C₁₂H₈CuN₁₀ in P2₁/c, monoclinic was studied in r²SCAN+rVV10, where its 1s-projected electron count per H site in the occupied bands equals 0.7 and its hydrogen 1s band centre (filled states only, valence band top at zero) equals -6.34 eV.